DFT results

* monoclinic Al₅Mn₄ in C2/m, double counting: fixed, bands: r2scan, kelvin: 600: r2SCAN+DMFT at 600 K with a fixed double counting percentage of magnetic-ion-derived states at the poorer edge of the DMFT gap Eg, reported as 0 if Eg is zero or set by a wide band 0.00 %
* tetragonal Fe₄GaGeMoTa in P4/mmm, double counting: fixed, bands: pbesol, kelvin: 600: PBEsol+DMFT at 600 K with a fixed double counting percentage of magnetic-ion-derived states at the poorer edge of the DMFT gap Eg, reported as 0 if Eg is zero or set by a wide band 0.00 %